crystal & space group & case & theory & remark & result \\
\hline
LaO₁₂Si₂Y₄ & C2/m, No. 12 & - & PBEsol & - & transverse wave speed cT in a polycrystalline solid 3.746 km s⁻¹; elastic-constant Debye temperature TD 538.8 K \\
AsCaS₃ & P2₁/c, No. 14 & - & r²SCAN & - & principal EFG component Vzz at the Ca site -1.60 ×10²¹ V/m²; asymmetry parameter of the electric field gradient at Ca 0.80; magnitude of the Ca quadrupole coupling constant 1.58 MHz; highest-frequency Ca NQR line 0.316 MHz; principal EFG component Vzz at the As site 0.97 ×10²¹ V/m²; asymmetry parameter of the electric field gradient at As 0.33 \\
Ca₆O₈Ru & Fm3̄m, No. 225 & - & r²SCAN & - & compression modulus 113 GPa \\
C₄CrTi₃ & P6₃/mmc, No. 194 & - & PBEsol & - & compression modulus 291 GPa \\
AlCuSc₂ & Fm3̄m, No. 225 & - & r²SCAN & - & Fermi-level DOS projected onto Sc 3d orbitals (per eV per Sc atom) 0.88; Fermi-level DOS projected onto Cu 3d orbitals (per eV per Cu atom) 0.17; Fermi-level DOS projected onto Al 3p orbitals (per eV per Al atom) 0.28 \\
C₁₃H₁₄ClN₃O₃ & P1̄, No. 2 & - & r2SCAN+rVV10 & - & energy above hull (E_hull) 218 meV atom⁻¹; atomisation energy per atom 4.88 eV atom⁻¹; theoretical density 1.49 g/cm^3 \\
Ag₂GeHgS₂Te₂ & C2, No. 5 & Ag vacancy, in the growth that favours it most & r2SCAN+rVV10 with HSE06 band edges & - & formation energy (EF = Eg/2) 0.28 eV \\
Ag₂SSnTe₃Zn & Cm, No. 8 & hole-type charge carriers & r2SCAN with spin–orbit coupling & The undoped crystal's own electrons and holes change the coefficient by 10 μV/K or more up to 10¹⁹ per cm³ at 300 K, up to 10²⁰ at 600 K and up to 10²⁰ at 900 K, and the second set's often at heavier doping and lower temperature too. Those values, of which some even have their sign reversed, hang on the gap, and on giving electrons and holes the same relaxation time. r2SCAN usually makes a gap too narrow. HSE06 gives these bands a gap of 0.39 eV & peak τ-scaled power factor σS²/τ at room temperature under the constraint abs(S) ≥ 100 μV K⁻¹ 11 ×10¹⁰ W/(m K² s) \\
Al₃Ga₂La & C2/m, No. 12 & - & r²SCAN & - & per-atom electron population of the occupied La(5d) states 2.2; occupied La 5d band centre relative to EF -2.36 eV; per-atom electron population of the occupied La(4f) states 0.2; occupied La 4f band centre relative to EF -1.50 eV; per-atom electron population of the occupied Ga(4s) states 1.0; occupied Ga 4s band centre relative to EF -6.73 eV \\
O₁₂SbSe₄V & P2₁/c, No. 14 & - & r²SCAN & - & electron DOS mass mde 5.4 mₑ; CB effective density of states at room temperature 3.1e+20 cm^-3; gap to the next-higher conduction band in the same spin channel 0.00 eV; energy offset to the CBM of the other spin channel 0.27 eV; effective mass of holes 12 mₑ; hole DOS mass mdh 7.4 mₑ \\
AgBa₂In₃Pt₄ & P4̄m2, No. 115 & - & r²SCAN & - & per-atom electron population of the occupied Ba(5p) states 6.0; occupied Ba 5p band centre relative to EF -13.53 eV; per-atom electron population of the occupied Pt(5d) states 9.2; occupied Pt 5d band centre relative to EF -2.81 eV; per-atom electron population of the occupied Ag(4d) states 9.8; occupied Ag 4d band centre relative to EF -4.51 eV \\
ordered Hf₀.₇₅Zr₀.₂₅Zn₂ & P3m1, No. 156 & - & r²SCAN & - & N(EF) 0.41 per eV per atom \\
CsGeP & P6₃mc, No. 186 & - & HSE06 & - & theoretical electronic band gap 0.77 eV \\
palmierite-type O₈Sr₃V₂ & - & hole-type charge carriers & HSE06 with spin–orbit coupling & - & absolute Seebeck coefficient S(T = 600 K) at doping level N = 1e+18 cm⁻³ 815 uV/K; absolute Seebeck coefficient S(T = 600 K) at doping level N = 1e+19 cm⁻³ 617 uV/K; absolute Seebeck coefficient S(T = 600 K) at doping level N = 1e+20 cm⁻³ 419 uV/K; absolute Seebeck coefficient S(T = 600 K) at doping level N = 1e+21 cm⁻³ 222 uV/K \\
InSbSe₃ & C2/m, No. 12 & - & r2SCAN+rVV10 & - & total magnetic moment per atom 0.00 μB/atom \\
AsS₃Sb & Pnma, No. 62 & - & r2SCAN+rVV10 & - & volume per atom 23.3 Å³ per atom \\
amorphous La2O3 & - & Al on La's site & HSE06 & this method failed its lab check; a learned potential made the glass; the carrier often lies away from the defect & standard deviation of the thermodynamic transition level ε(+1/0) with respect to the VBM, over sites 0.25 eV; standard deviation of the thermodynamic transition level ε(0/-1) with respect to the VBM, over sites 0.18 eV \\
AgP2 & P21/c & +2% biaxial strain in the (100) plane, other dimensions held & HSE06 & - & theoretical electronic band gap 1.27 eV \\
InMgPt₂ & I4/mmm, No. 139 & +3% biaxial strain in the (001) plane & PBEsol & - & lowest q = 0 optical phonon frequency ν_opt (minus sign if imaginary) 75.29 cm^-1 \\
Sc2SbTe & P63/mmc & (0001) surface, ending in half a plane of Te over Sc & r2SCAN+rVV10 & - & mean tensile surface stress (τ11 + τ22)/2 -0.1 N/m \\
KMnTe₃Tm & Cmcm, No. 63 & - & r2SCAN+rVV10 & - & principal EFG component Vzz at the K site 0.156 ×10²¹ V/m²; asymmetry parameter of the electric field gradient at K 0.91; magnitude of the K quadrupole coupling constant 0.227 MHz; highest-frequency K NQR line 0.128 MHz; principal EFG component Vzz at the Mn site -2.17 ×10²¹ V/m²; asymmetry parameter of the electric field gradient at Mn 0.50 \\
CdCu₂S₂Se₂Si & Fmm2, No. 42 & - & evGW0@r2SCAN & - & theoretical electronic band gap 1.40 eV \\
NpSn3 & Pm-3m & - & r²SCAN & - & absorptive part of the interband relative permittivity at 0.5 eV 88; absorptive part of the interband relative permittivity at 0.75 eV 71; absorptive part of the interband relative permittivity at 1 eV 63; absorptive part of the interband relative permittivity at 1.25 eV 44; absorptive part of the interband relative permittivity at 1.5 eV 31; absorptive part of the interband relative permittivity at 2 eV 24 \\
purple plague (Al₂Au) & - & (100)-oriented surface, top layer 2 Al, then Au and, on the other side, top layer Au, then 2 Al & r²SCAN & - & mean surface energy γ 1.64 J/m^2; directionally averaged mean tensile surface stress f 0.2 N/m \\
CSc₄ & P3̄m1, No. 164 & (011̄4)-oriented surface & r²SCAN & - & E_surf 1.22 J/m^2 \\
CuMgO₄V & Cmcm, No. 63 & Cu on the Mg site & r2SCAN with HSE06 band edges & - & number of unpaired electrons in the 0 charge state 1; number of unpaired electrons in the -1 charge state 0.00 \\
Dy₃Ga₉Pd₂ & Immm, No. 71 & - & r²SCAN & - & formation enthalpy -0.72 eV atom⁻¹ \\
Ba2Fe2As4O11 & I4/mcm & - & HSE06 & - & theoretical minimum direct band gap 3.76 eV \\
Cu₂F₆Mg & Pnnm, No. 58 & - & HSE06 & - & maximum magnitude of the atomic-sphere moment μ(Cu) 0.83 μB \\
LaMgZnAl & F-43m & - & r²SCAN & - & free-carrier plasma energy without interband screening 3.94 eV; ħω of the lowest plasmon 12.56 eV; −ε′/ε″ (633 nm) 0.04; solar energy absorption of an opaque layer 36 %; T_lum (film thickness 10 nm) 17 %; average interband ε₂ between 800 and 2500 nm 43 \\
Hg₂P₄SiSn & I4̄, No. 82 & - & r²SCAN & signs depend on the cell's orientation & purely electronic Pockels coefficient r63 -4.45 pm/V; purely electronic Pockels coefficient r41 -4.54 pm/V; purely electronic Pockels coefficient r51 0.97 pm/V; purely electronic Pockels coefficient r13 0.95 pm/V \\
Ga₂LaY & P4/mmm, No. 123 & - & r²SCAN & - & absorptive part of the interband relative permittivity at 3 eV 12; absorptive part of the interband relative permittivity at 5 eV 4.7 \\